formula; space group; functional; result
PuY3Rb4Te8; R-3m, #166; r2SCAN+rVV10 shifted to the HSE06 gap; "calculated onset above band gap 0.47 eV; onset of direct absorption at 10 per μm 3.27 eV; direct absorption at 589 nm 0.17 per μm; efficiency of an ideal solar cell 0.5 μm thick by direct absorption 11.8 %"
Na2SbBr5; C2, #5; r2SCAN+rVV10 shifted to the HSE06 gap; "calculated onset above band gap 0.06 eV; onset of direct absorption at 10 per μm 2.06 eV; efficiency of an ideal solar cell 0.5 μm thick by direct absorption 21.1 %"